{"formula": "rhombohedral Ga₃InP₃Sb", "sg": "No. 160", "xc": "GFN1-xTB (tight binding)", "unit cell volume (hexagonal axes) [Å³]": 586.2, "number of atoms in the cell": 24}
{"formula": "rhombohedral F₆GaTl", "sg": "No. 148", "xc": "BLYP", "volume of the unit cell (hexagonal axes, 24 atoms) [Å³]": 350.6}
{"formula": "trigonal GaInSSe", "sg": "No. 156", "xc": "PET-OMat-S+D3(BJ) (machine-learned potential)", "unit cell volume [Å³]": 201.9, "number of formula units Z": 2, "volume per atom [Å³]": 25.24}
{"formula": "orthorhombic Fe₂Ga", "sg": "No. 62", "xc": "DFT (r2SCAN)", "unit cell volume (12 atoms) [Å³]": 149.0, "volume per atom [Å³]": 12.42}
{"formula": "monoclinic Cs₃F₆Hg", "sg": "No. 14", "xc": "DFT (r2SCAN)", "cell volume [Å³]": 469.6, "number of formula units Z": 2, "volume per atom [Å³]": 23.48}
{"formula": "hexagonal B₅CeMo₃Ru₃", "sg": "No. 174", "xc": "DFT (r2SCAN)", "unit cell volume (Z = 1) [Å³]": 146.9}
{"formula": "orthorhombic sodium carbide (NaC)", "sg": "No. 71", "xc": "DFT (r2SCAN)", "volume of the conventional unit cell [Å³]": 140.7, "number of atoms in the cell": 8, "volume per atom [Å³]": 17.59}
{"formula": "monoclinic Cu₄NiS₇Si₂", "sg": "No. 5", "xc": "DFT (PBEsol)", "unit cell volume [Å³]": 475.6, "number of formula units Z": 2, "volume per atom [Å³]": 16.98}
{"formula": "orthorhombic Ca₂O₃S₃Zr₂", "sg": "No. 42", "xc": "DFT (PBEsol)", "volume of the conventional unit cell [Å³]": 706.1, "number of formula units Z": 4, "volume per atom [Å³]": 17.65}
{"formula": "tetragonal KLaNb₂O₆", "sg": "No. 123", "xc": "MACE-MPA-0 (machine-learned potential)", "unit-cell volume (Z = 1) [Å³]": 134.9}
{"formula": "Ni2CuAl", "sg": "Pmmm", "xc": "r2SCAN+rVV10", "unit cell volume (Z = 1) [Å³]": 44.65}
{"formula": "monoclinic CaF₈Y₂", "sg": "No. 12", "xc": "DFT (PBEsol)", "cell volume [Å³]": 340.6, "number of formula units Z": 2, "volume per atom [Å³]": 15.48}
{"formula": "tetragonal Cs₂O₉V₄", "sg": "No. 122", "xc": "DFT (r2SCAN)", "volume of the conventional unit cell (Z = 4) [Å³]": 999.0}
{"formula": "orthorhombic B₂CsO₆Ta", "sg": "No. 31", "xc": "DFT (r2SCAN)", "unit-cell volume [Å³]": 292.4, "number of formula units Z": 2}
{"formula": "trigonal S₃SeV₂", "sg": "No. 156", "xc": "r2SCAN+D3(BJ)", "unit cell volume [Å³]": 107.7, "number of atoms in the cell": 6}
{"formula": "anduoite (ruthenium diarsenide)", "xc": "DFT (PBE)", "unit cell volume (Z = 2) [Å³]": 103.1}
{"formula": "monoclinic Na₂S₃Sc₂Te", "sg": "No. 5", "xc": "DFT (r2SCAN)", "remark": "doubtful: it relaxed to a cell whose proportions differ from the given one's by over 8%", "volume of the conventional unit cell (16 atoms) [Å³]": 454.9}
{"formula": "LiBaMnS3", "sg": "P21/m", "xc": "DFT (r2SCAN)", "volume of the conventional unit cell [Å³]": 260.9, "number of formula units Z": 2}
{"formula": "YZrCd2", "sg": "P4/mmm", "xc": "PET-MAD-S 1.6 (machine-learned potential)", "unit-cell volume (4 atoms) [Å³]": 94.88}
{"formula": "orthorhombic GaSr₄Zn₃", "sg": "No. 25", "xc": "DFT (r2SCAN)", "cell volume [Å³]": 249.4, "number of formula units Z": 1}
{"formula": "monoclinic O₉PrTa₃", "sg": "No. 11", "xc": "DFT (r2SCAN)", "unit-cell volume (Z = 2) [Å³]": 338.0}
{"formula": "tetragonal CeLaSe₂Ta₂", "sg": "No. 99", "xc": "DFT (PBE)", "volume of the unit cell (Z = 1) [Å³]": 156.3}
{"formula": "D022 Al₃Mo", "xc": "DFT (PBEsol)", "cell volume (Z = 2) [Å³]": 118.6}
{"formula": "rhombohedral CrTa₂V₃", "sg": "No. 166", "xc": "AM05", "unit-cell volume (hexagonal axes, 18 atoms) [Å³]": 258.4}